[HSE06 hybrid DFT] bixbyite scandia, complex formed by Al replacing Sc and a vacant O site (Al_Sc–Va_O): (+2/+1) defect level above the top of the valence band = 3.79 eV, (+2/+1) defect level below the bottom of the conduction band = 1.90 eV, (+1/0) defect level above the top of the valence band = 4.40 eV, (+1/0) defect level below the bottom of the conduction band = 1.30 eV, (0/−1) defect level above the top of the valence band = 5.47 eV, (0/−1) defect level below the bottom of the conduction band = 0.23 eV
[r2SCAN meta-GGA] Ag2CaGeS4 (I222, No. 23): compression modulus = 43 GPa
[r2SCAN meta-GGA] InRh3Y2 (P-3m1, No. 164): partial DOS of Y 4d states at EF per eV and Y atom = 0.29, partial DOS of Rh 4d states at EF per eV and Rh atom = 0.27, partial DOS of In 5s states at EF per eV and In atom = 0.017, partial DOS of In 5p states at EF per eV and In atom = 0.30
[SCAN] IrSbTe (P213, No. 198): theoretical band gap Eg = 0.63 eV
[r2SCAN+rVV10] Ca4SbBr5 (C2/m, No. 12): b-axis hole effective mass = 0.24 m₀, hole effective mass at 9° from the c axis = 4.7 m₀, hole eff. mass (9° from bc-plane normal) = 12 m₀
[r2SCAN with HSE06 band edges] beta-Si3N4 (P63/m), Br on N's site, site 2c at 1/3 2/3 0.25 (remark: further charges may be stable): (+2/+1) defect level above the top of the valence band = 2.39 eV, (+2/+1) defect level below the bottom of the conduction band = 3.38 eV, (+1/0) defect level above the top of the valence band = 3.15 eV, (+1/0) defect level below the bottom of the conduction band = 2.62 eV
[r2SCAN meta-GGA] Y2AgZn2 (C2/m): shortest Zn–Zn distance = 2.48 Å, shortest Ag–Zn bond length = 2.62 Å, shortest Y–Zn bond length = 2.92 Å, shortest Y–Ag bond length = 3.00 Å
[r2SCAN meta-GGA] EuRaF5 (C2/c, No. 15): ΔE_hull = 0.0 meV per atom, E_coh = 5.21 eV atom⁻¹, density ρ = 6.88 g/cm^3, E_form (SOC) = -4.069 eV atom⁻¹